| crystal | space group | case | functional | remark | result |
|---|---|---|---|---|---|
| manganese vanadium oxide Mn2VO5 | Pnma | - | DFT-r2SCAN | - | formation enthalpy -2.29 eV atom⁻¹ |
| Pt3Ga intermetallic | I4/mcm | - | DFT-r2SCAN | has imaginary modes | most negative phonon frequency -30 1/cm; maximum phonon wavenumber 226 1/cm |
| K2Pd(CO3)2 | C2/m | - | DFT-r2SCAN | - | distance between the nearest carbon and oxygen atoms 1.24 angstrom; distance between the nearest palladium and oxygen atoms 2.03 angstrom; distance between the nearest potassium and oxygen atoms 2.71 angstrom |
| C18H12N2O2Pt | P21/c | - | r2SCAN+rVV10 | - | E(VB) − E(VB−1) 0.00 eV |
| tin niobate (SnNb2O6) | R3m | - | DFT-r2SCAN | signs depend on the cell's orientation | optical-phonon contribution to the Pockels tensor element r51 -27.7 pm/V; optical-phonon contribution to the Pockels tensor element r33 -17.1 pm/V; optical-phonon contribution to the Pockels tensor element r22 5.34 pm/V; optical-phonon contribution to the Pockels tensor element r13 -4.10 pm/V |
| potassium sodium chromium chloride K3NaCr2Cl9 | P-3m1 | - | r2SCAN+U+rVV10 | - | energy above the convex hull 39 meV/atom; density ρ 2.55 g/cm^3 |
| NbPdP | Pnma | - | DFT-r2SCAN | - | distance between the nearest palladium and phosphorus atoms 2.37 angstrom; distance between the nearest niobium and phosphorus atoms 2.61 angstrom |
| RuPS | P2_1/c | H_i defect | r2SCAN with HSE06 band edges | - | (+/0) CTL above the VBM 1.06 eV; (+/0) CTL below the CBM 0.17 eV; (0/-) CTL above the VBM 1.17 eV; (0/-) CTL below the CBM 0.06 eV |
| HfSiO4(101) [I4_1/amd] on an YF3(010) [Pnma] substrate | - | - | r2SCAN+rVV10 with HSE06 band edges | - | valence band offset Ev(HfSiO4) − Ev(YF3) 3.24 eV; conduction band offset Ec(HfSiO4) − Ec(YF3) 0.22 eV |
| La6Sn2ON | Fm-3m | - | HSE12s | - | bulk modulus K 76 GPa |
| Sr3Co2O5Cl2 | Imm2 | - | r2SCAN+U | - | average Sr vibrational frequency ωav 131 1/cm; average Co vibrational frequency ωav 235 1/cm; average O vibrational frequency ωav 361 1/cm; average Cl vibrational frequency ωav 164 1/cm |
| LaAlO3(110) [Pm-3m] on a SiC(110) [F-43m] substrate | - | - | r2SCAN+rVV10 with HSE06 band edges | - | valence band offset Ev(LaAlO3) − Ev(SiC) -2.81 eV; conduction band offset Ec(LaAlO3) − Ec(SiC) -0.16 eV |
| WO2(SeO3) | Cc | - | DFT-r2SCAN | - | electron effective mass along the c axis 1.1 m₀; electron effective mass me* along the b direction 9.6 m₀ |
| scandium hafnium carbide Sc5HfC4 | C2/m | - | r2SCAN, with independent particles | - | film extinction coefficient at 365 nm 1.69; 365 nm refractive index (RI) of the film 2.36 |
| Cu2InBS4 | I-4 | - | r2SCAN + SOC | - | thermopower S (undoped, a direction, 900 K) -615 uV/K; c-axis Seebeck coefficient αc (undoped, T = 900 K) -606 uV/K |
| lanthanum iron nitride LaFeN2 | P3_121 | - | DFT-r2SCAN | - | net magnetization 0.00 μB/atom |
| MnPd4Au | C2/m | - | DFT-r2SCAN | - | principal EFG component Vzz at the Mn site 0.45 ×10²¹ V/m²; Mn quadrupolar asymmetry parameter ηQ 0.17; abs(CQ) for Mn 3.61 MHz; maximum manganese nuclear quadrupole resonance (NQR) frequency 1.08 MHz |
| Nb0.25Tb0.75B2 | P6/mmm | randomly substituted solid solution | DFT-r2SCAN | - | average volume per atom 11.4 Å^3/atom |
| K2U3O8(IO3)4 | P-1 | (010) surface | DFT-r2SCAN | - | γ_surf 0.31 J/m² |
| amorphous Si42N35H23 at 2.465 g/cm³ | - | - | DFT-r2SCAN | a learned potential made the glass | static dielectric constant ε0 8.310 |
| NbMo2Ge6 | C222 | - | DFT-r2SCAN | - | nearest-neighbour Ge–Ge distance 2.63 angstrom; distance between the nearest molybdenum and germanium atoms 2.63 angstrom; distance between the nearest niobium and germanium atoms 2.67 angstrom |
| tantalum rhodium gallium antimonide Ta2Rh2GaSb | I-42d | - | HSE06 + SOC | - | intrinsic a-axis conductivity per unit relaxation time (σa/τ) at T = 600 K 3.2e-05 ×10¹⁸ per Ω m s; intrinsic a-axis conductivity per unit relaxation time (σa/τ) at T = 900 K 0.0045 ×10¹⁸ per Ω m s; intrinsic c-axis conductivity per unit relaxation time (σc/τ) at T = 600 K 1.8e-05 ×10¹⁸ per Ω m s; intrinsic c-axis conductivity per unit relaxation time (σc/τ) at T = 900 K 0.0026 ×10¹⁸ per Ω m s |
| Ta3Mo2Fe intermetallic | P4/mmm | - | DFT-r2SCAN | - | distance between the nearest tantalum and iron atoms 2.71 angstrom; distance between the nearest tantalum and molybdenum atoms 2.75 angstrom |
| BaPdP2 | Amm2 | - | r2SCAN+rVV10 | - | unscreened plasma frequency 3.32 eV; root-mean-square Fermi velocity 4.53 ×10⁵ m/s; ρ0λ product 22.0 ×10⁻¹⁶ Ω m²; minimum unscreened plasma frequency 1.74 eV; maximum Drude plasma frequency 3.90 eV; ρλ product along the best axis 16.3 ×10⁻¹⁶ Ω m² |